First-principles data

Q: What does DFT-r2SCAN give for Sc2Cu3Ga5 in Cmc21, No. 36?
A: The shortest Cu–Ga bond length is 2.40 Å, the shortest Sc–Cu bond length is 2.74 Å and the shortest Sc–Ga bond length is 2.83 Å.

Task: estimate the DFT-r2SCAN result for Ba2MgRhO6 in Fm-3m, No. 225.
Answer: shortest Rh–O bond length 1.94 Å, shortest Mg–O bond length 2.10 Å and shortest Ba–O bond length 2.85 Å

Task: estimate the r2SCAN+rVV10 result for C5H5CdIN6O in P21/c, No. 14.
Answer: shortest O–H bond length 0.97 Å, shortest C–H bond length 1.08 Å, shortest N–N distance 1.31 Å, shortest C–N bond length 1.33 Å, shortest Cd–N bond length 2.30 Å and shortest H–I bond length 2.59 Å

Q: What does r2SCAN+rVV10 give for Tl5Ag3(P2S6)2 in C2/c, No. 15?
A: The shortest P–S bond length is 2.02 Å, the shortest Ag–S bond length is 2.51 Å and the shortest Tl–S bond length is 3.11 Å.

Task: estimate the DFT-r2SCAN result for Ca3Ga2P4 in Pnnm, No. 58.
Answer: shortest Ga–P bond length 2.37 Å and shortest Ca–P bond length 2.83 Å

Q: What does DFT-r2SCAN give for RaCu3O4 in Cmmm, No. 65?
A: The shortest Cu–O bond length is 1.91 Å and the shortest Ra–O bond length is 2.90 Å.

Task: estimate the DFT-r2SCAN result for La3CuZn in Cmcm.
Answer: shortest La–Cu bond length 3.15 Å and shortest La–Zn bond length 3.15 Å

Q: What does DFT-r2SCAN give for TiMoAs4 in Cm, No. 8?
A: The shortest As–As distance is 2.45 Å, the shortest Mo–As bond length is 2.60 Å and the shortest Ti–As bond length is 2.63 Å.

Task: estimate the r2SCAN+rVV10 result for CaPbHgCl6 in P-31c, No. 163.
Answer: shortest Hg–Cl bond length 2.67 Å, shortest Ca–Cl bond length 2.72 Å and shortest Pb–Cl bond length 2.89 Å

Q: What does DFT-r2SCAN give for Nb4ZnC2 in Cmcm?
A: The shortest Nb–C bond length is 2.17 Å and the shortest Nb–Zn bond length is 2.59 Å.

Task: estimate the r2SCAN+rVV10 result for Zr2BBr2 in R-3m, No. 166.
Answer: shortest Zr–B bond length 2.42 Å and shortest Zr–Br bond length 2.80 Å

Task: estimate the r2SCAN+U result for CuMgSi2O6 in C2/c, No. 15.
Answer: shortest Si–O bond length 1.58 Å, shortest Cu–O bond length 1.93 Å and shortest Mg–O bond length 1.96 Å

Q: What does r2SCAN+rVV10 give for BaGaAs in P3m1, No. 156?
A: The shortest Ga–As bond length is 2.67 Å and the shortest Ba–Ga bond length is 3.26 Å.

Q: What does DFT-r2SCAN give for Li2Ca2US6 in C2/m, No. 12?
A: The shortest U–S bond length is 2.55 Å, the shortest Li–S bond length is 2.56 Å and the shortest Ca–S bond length is 2.79 Å.

Task: estimate the DFT-r2SCAN result for Ti5MoGa3 in P63/mcm.
Answer: shortest Ti–Ga bond length 2.59 Å, shortest Mo–Mo distance 2.69 Å and shortest Ti–Ti distance 2.69 Å

Q: What does DFT-r2SCAN give for Y6CoCu5 in Immm, No. 71?
A: The shortest Y–Cu bond length is 2.94 Å and the shortest Y–Co bond length is 2.97 Å.

Task: estimate the DFT-r2SCAN result for YNiZn2 in Cmcm, No. 63.
Answer: shortest Ni–Zn bond length 2.50 Å and shortest Y–Ni bond length 2.65 Å

Q: What does r2SCAN+rVV10 give for TaVS4 in P2/m?
A: The shortest V–S bond length is 2.40 Å and the shortest Ta–S bond length is 2.44 Å.

Task: estimate the DFT-r2SCAN result for ordered Ti2In0.5Al0.5 in C2/m, No. 12.
Answer: shortest Ti–Ti distance 2.79 Å, shortest Ti–Al bond length 2.83 Å and shortest Ti–In bond length 2.93 Å

Task: estimate the r2SCAN+rVV10 result for C8H12CuN6O8 in P21/c, No. 14.
Answer: shortest O–H bond length 1.00 Å, shortest C–H bond length 1.08 Å, shortest O–N bond length 1.25 Å, shortest C–N bond length 1.32 Å and shortest Cu–O bond length 1.97 Å

Q: What does r2SCAN+U+rVV10 give for Tl3VBr7 in C2, No. 5?
A: The shortest V–Br bond length is 2.50 Å and the shortest Tl–Br bond length is 2.87 Å.

Q: What does DFT-r2SCAN give for Ba7Hf(BO3)6 in R-3, No. 148?
A: The shortest B–O bond length is 1.37 Å, the shortest Hf–O bond length is 2.08 Å and the shortest Ba–O bond length is 2.61 Å.

Task: estimate the DFT-r2SCAN result for AcCdSbO in P4/nmm, No. 129.
Answer: shortest Ac–O bond length 2.52 Å and shortest Cd–Sb bond length 2.91 Å

Task: estimate the DFT-r2SCAN result for YMgPdZn in F-43m, No. 216.
Answer: shortest Mg–Pd bond length 2.93 Å, shortest Y–Pd bond length 2.93 Å and shortest Y–Zn bond length 2.93 Å